Simulation summary

derived from perturbation theory for the dielectric response (r2SCAN) run on GeAsSe (#38) finished: in-plane birefringence = 0.288
PBEsol run on Ga2IrRh (#225) finished: net magnetic moment μ = 0.00 μB/atom
PBEsol run on zinc-blende BeTe, at 0.5 GPa finished: theoretical Eg = 1.81 eV [lab value: BeTe (zinc blende, F-43m) at ambient pressure: band gap = 2.8 eV (300 K, indirect, optical reflection)]
PBEsol run on L10 CuAu (#123) (remark: without LO-TO splitting) finished: ω_max(Γ) = 204 cm-1
PBE run on NaHF2 (R-3m) finished: bulk modulus B0 = 31 GPa
HSE06 run on HgLiS (#139) finished: theoretical Eg = 2.55 eV
r2SCAN+rVV10 run on Os2Ge3 (#60) finished: frequency of the lowest Γ-point optical mode = 59 cm-1, highest zone-centre vibrational frequency including the LO shift = 336 cm-1, mean polar phonon frequency = 86 cm-1
r2SCAN with the coupling to phonons run on LaPtSb (P63mc) finished: electronic heat capacity coefficient γel (r2SCAN functional) = 1.73 mJ/(mol K²)
PET-MAD-S 1.6 (machine-learned potential) run on Mg2C (#225) finished: cell volume per atom = 13.4 A^3/atom
r2SCAN run on Hf3GeO8 (#1) finished: εs = 16.5
HSE06 run on HfLi2O3 (#15) finished: theoretical lowest direct bandgap = 6.13 eV, crystallographic density Dx = 6.65 g/cm3, formation energy ΔEcp relative to the most competing phases = 5 meV atom⁻¹ [lab value: HfLi2O3 (Cc): density = 6.54 g/cm³ (directly measured, not X-ray density)]
r2SCAN run on VOF (#92) finished: theoretical Eg = 0.41 eV
r2SCAN run on ScCo2C2 (P-3m1) finished: crystallographic density Dx = 6.18 g/cm3, formation energy ΔEcp relative to the most competing phases = 57 meV atom⁻¹, cohesive energy (E_coh) = 5.97 eV per atom, electronic density of states at the Fermi level N(EF) = 0.57 per eV per atom
r2SCAN run on NiMgSi (#63), no spin finished: bulk modulus B0 = 132 GPa
r2SCAN+rVV10 run on RbMgI3 (P63/mmc) finished: averaged effective mass of the heavier carrier type (electron or hole) = 1.01 m0, ratio of the larger to the smaller of the average electron and hole effective masses = 1.97
PBE0@PBE run on cubic ZnKF3, at 12 GPa finished: theoretical Eg = 7.59 eV